DFT results

B2 nickel monoaluminide by revTPSS -> energy of formation -0.65 eV/atom; vs observed: formation enthalpy -28.1 kcal/mol (298 K)
zinc-blende BeS (F-43m), interstitial S, in the growth that favours it most by r2SCAN with HSE06 band edges -> formation energy with Fermi level at valence band top (charge +2) 2.82 eV, formation energy with Fermi level at valence band top (charge +1) 3.20 eV, formation energy with Fermi level at valence band top (charge 0) 4.07 eV, formation energy with Fermi level at valence band top (charge -2) 12.83 eV
cubic yttrium hexaboride (111) with a cubic ScPt$_{3}$ (111) overlayer by r2SCAN+rVV10 -> work of separation 4.48 J/m², shortest distance across 2.21 Å, contact potential 0.587 eV
ZrCoP (P2$_{1}$/m) by r2SCAN -> absorption of a small sphere in water (400 to 700 nm) 12 μm²/μm³, absorption of a small sphere in water (700 to 1350 nm) 3.4 μm²/μm³
SrLaCu (Pmma) by r2SCAN -> energy above hull 76 meV/atom, cohesive energy 3.24 eV/atom, density 4.50 g/cm³
film of bismuth (0001) on matlockite-structured lanthanum oxybromide (001) by r2SCAN+rVV10 (remark: this method failed a lab check: a work of adhesion's change between two substrates) -> work of separation 0.26 J/m², work of adhesion (at most twice the metal's surface energy) 0.26 J/m², contact angle 100 degrees
wurtzite aluminum nitride (P6$_{3}$mc), Co interstitial migration, charge state +1, unpaired electrons: 2 by HSE06 -> migration barrier (within the (0 0 1) plane) 1.59 eV
Cu$_{2}$HgSnS$_{2}$Se$_{2}$ (C2) by r2SCAN -> density 6.040 g/cm³, mean distance to the nearest neighbour 2.382 Å